SevenNet-0+D3(BJ) (machine-learned potential) gives In2NP (P3m1) (-1.5% biaxial strain in the (0001) plane) a wavenumber of the lowest-lying optical phonon at the Brillouin zone centre (negative if imaginary) of 15.58 1/cm.